H8 O8 Sn1 Sr2 [P2_1/c, #14] / r2SCAN meta-GGA / bulk over shear modulus: 1.79 / longitudinal sound speed: 5.17 km/s / transverse sound speed: 2.93 km/s / mean sound speed: 3.26 km/s / Debye temperature: 453 K / minimum lattice thermal conductivity: 1.3 W/(m K)
TiRh5As [P4/mmm] / r2SCAN meta-GGA / shear modulus: 108 GPa / Young's modulus: 281 GPa / Poisson ratio: 0.29 / density: 10.3 g/cm³ / hydrostatic bulk modulus: 227 GPa / universal anisotropy index: 0.37
Sc3GeN [Cmcm] / r2SCAN meta-GGA / electrons per atom (filled shells, N 2p): 4.2 / band centre from the Fermi level (filled shells, N 2p): -4.15 eV
V6Mo5Al [Immm] / r2SCAN meta-GGA / mean Bader basin volume (V): 11.1 Å³ / mean Bader basin volume (Mo): 18.3 Å³ / mean Bader basin volume (Al): 13.1 Å³
Cu2 Hg1 S4 Si1 [Pmn2_1, #31] / PET-OMAD-S (machine-learned potential) / formation energy: -0.44 eV/atom
Br2 O5 Sb4 [P2_1/c, #14] / r2SCAN meta-GGA / elastic constant (C46): -1.1 GPa
F6 Mg1 Rb2 Zn1 [Fm-3m, #225] / HSE06+BSE / binding energy of the lowest direct exciton: 2.226 eV / refractive index at 589 nm with excitons: 1.556
Be4 Cd1 Te5 [I-4, #82], gap: HSE06, wavelength: 589, thickness: 500 / r2SCAN meta-GGA / theoretical Kane energy of the transition across the least direct gap: 0.09 eV
Cs2LiV3F12 [R-3] / r²SCAN+U / effective density of valence states at 300 K: 7.5e+20 per cm³ / distance to the next valence band of its spin: 0.01 eV
As1 Be1 P1 Si1 [Cc, #9] / HSE06 hybrid DFT / theoretical band gap: 1.71 eV
MgNi3B [Pm-3m] / r2SCAN meta-GGA / log moment slope with log volume: 3.00
amorphous Ti85Bi10W5 oxide / r²SCAN+rVV10 (remark: a learned potential made the glass; this method failed its lab check; its conductivities tend to be low) / Allen-Feldman thermal conductivity (100 K): 0.458 W/(m K) / Allen-Feldman thermal conductivity (150 K): 0.688 W/(m K) / Allen-Feldman thermal conductivity (200 K): 0.856 W/(m K) / Allen-Feldman thermal conductivity (250 K): 0.977 W/(m K) / Allen-Feldman thermal conductivity (400 K): 1.17 W/(m K) / Allen-Feldman thermal conductivity (500 K): 1.23 W/(m K)
Cu1 Rh5 W4 [Pmmm, #47] / r2SCAN meta-GGA / interband ε2 (3 eV): 23 / interband ε2 (5 eV): 12
La6BiO12 [R-3] / r2SCAN meta-GGA / states at the Fermi level: 0.51 per eV per atom
AuCu on Si(110) / r²SCAN with HSE06 band edges (remark: this method failed its lab check) / electron barrier: 0.62 eV / hole barrier: 0.50 eV
Cs2Pd3Se4 [Fmmm] / HSE06 hybrid DFT / theoretical least direct gap: 2.20 eV / density: 5.49 g/cm³ / energy above competing phases: -114 meV/atom